tetragonal La2Cu4GaGe3 in No. 115 | r2SCAN | absorption of a small sphere in water (400 to 700 nm): 17 μm²/μm³ | absorption of a small sphere in water (700 to 1350 nm): 7.9 μm²/μm³
monoclinic Sr3In4Sn2 in No. 12 | r2SCAN | absorption of a small sphere in water (400 to 700 nm): 13 μm²/μm³ | absorption of a small sphere in water (700 to 1350 nm): 2.6 μm²/μm³
tetragonal SrRhGe3 in No. 107 | r2SCAN | absorption of a small sphere in water (400 to 700 nm): 18 μm²/μm³ | absorption of a small sphere in water (700 to 1350 nm): 4.1 μm²/μm³
orthorhombic LaYAu3 in No. 63 | r2SCAN | absorption of a small sphere in water (400 to 700 nm): 31 μm²/μm³ | absorption of a small sphere in water (700 to 1350 nm): 4.9 μm²/μm³
orthorhombic Y3Pd2Ge3 in No. 63 | r2SCAN | absorption of a small sphere in water (400 to 700 nm): 16 μm²/μm³ | absorption of a small sphere in water (700 to 1350 nm): 5.9 μm²/μm³
monoclinic PtAl in No. 12 | r2SCAN | absorption of a small sphere in water (400 to 700 nm): 14 μm²/μm³ | absorption of a small sphere in water (700 to 1350 nm): 5.9 μm²/μm³
tetragonal La5Ag4In in No. 123 | r2SCAN | absorption of a small sphere in water (400 to 700 nm): 24 μm²/μm³ | absorption of a small sphere in water (700 to 1350 nm): 6.6 μm²/μm³
rhombohedral BaAu3Si in No. 160 | r2SCAN | absorption of a small sphere in water (400 to 700 nm): 21 μm²/μm³ | absorption of a small sphere in water (700 to 1350 nm): 6.7 μm²/μm³